DFT results

| Compound | Theory | Remark | Result |
|---|---|---|---|
| Ru(10-11)/ML PtSe2 contact | r²SCAN+rVV10 | - | unrelaxed work of separation 2.145 J/m²; spacing 2.024 Å; work function of the contact 5.040 eV; change of vacuum level on adding the sheet 0.036 eV |
| CuZn(110)/ML antimonene contact | r²SCAN+rVV10 | - | unrelaxed work of separation 0.883 J/m² |
| Sb(01-12)/ML SnS contact | r²SCAN+rVV10 | - | unrelaxed work of separation 0.424 J/m²; spacing 3.32 Å; work function of the contact 4.23 eV; change of vacuum level on adding the sheet -0.138 eV |
| Ta(110)/ML PdSe2 contact | r²SCAN+rVV10 | the sheet didn't stay whole | unrelaxed work of separation 5.561 J/m²; spacing 2.038 Å; work function of the contact 4.987 eV; change of vacuum level on adding the sheet 0.309 eV |
| W(110)/ML ZrNCl contact | r²SCAN+rVV10 | - | unrelaxed work of separation 0.415 J/m²; spacing 3.04 Å; work function of the contact 5.01 eV; change of vacuum level on adding the sheet -0.329 eV |
| Pd(111)/ML MoS2 contact | r²SCAN+rVV10 | - | unrelaxed work of separation 1.394 J/m²; spacing 2.259 Å; work function of the contact 5.334 eV; change of vacuum level on adding the sheet -0.227 eV |
| graphite/ML Bi2Te3 contact | r²SCAN+rVV10 | - | unrelaxed work of separation 0.269 J/m²; work function of the contact 4.312 eV; change of vacuum level on adding the sheet 0.256 eV |
| monolayer WSSe (S side down) on RuO2(110) | r²SCAN+rVV10 | - | unrelaxed work of separation 0.401 J/m²; spacing 2.372 Å; work function of the contact 5.458 eV; change of vacuum level on adding the sheet -0.750 eV |
| Zr(0001)/ML antimonene contact | r²SCAN+rVV10 | the sheet didn't stay whole | unrelaxed work of separation 3.36 J/m²; spacing 2.41 Å; work function of the contact 4.33 eV; change of vacuum level on adding the sheet -0.166 eV |
| Rh(100)/ML MoSSe (S side down) contact | r²SCAN+rVV10 | - | unrelaxed work of separation 1.986 J/m²; spacing 2.037 Å; work function of the contact 5.197 eV; change of vacuum level on adding the sheet -0.833 eV |
| Pb(110)/ML InSe contact | r²SCAN+rVV10 | - | unrelaxed work of separation 0.357 J/m²; spacing 2.98 Å; work function of the contact 3.76 eV; change of vacuum level on adding the sheet 0.472 eV |
| Cu3Au(111)/ML SnSe2 contact | r²SCAN+rVV10 | - | unrelaxed work of separation 1.342 J/m²; spacing 2.213 Å; work function of the contact 5.176 eV; change of vacuum level on adding the sheet -0.195 eV |